Simulation summary

We ran HSE06 on Ag2HgGeTe4 (I-42m) and found that its calculated smallest direct band-gap energy Eg,dir is 0.23 eV and its calculated band gap with SOC is 0.00 eV.

We ran HSE06 on monoclinic Ca6Si2O (P21/c) and found that its calculated smallest direct band-gap energy Eg,dir is 1.15 eV and its calculated band gap with SOC is 0.77 eV.

We ran HSE06 on (NH4)2MoS4 (Pnma) and found that its calculated smallest direct band-gap energy Eg,dir is 2.29 eV and its calculated band gap with SOC is 2.29 eV.

When rhombohedral Na6Nb8O15(PO4)5 (R32) is calculated with HSE06, the calculated smallest direct band-gap energy Eg,dir is 0.40 eV.